Calculated properties

| formula | symmetry | method | band narrowing at E_F from r2SCAN to G0W0 [%] | occupied bandwidth from G₀W₀ on top of r²SCAN [eV] | Fermi-level renormalisation factor Z from single-shot GW on r²SCAN |
|---|---|---|---|---|---|
| Mg5SbI4 | No. 87 | G0W0 from r²SCAN | 1 | 1.66 | 0.691 |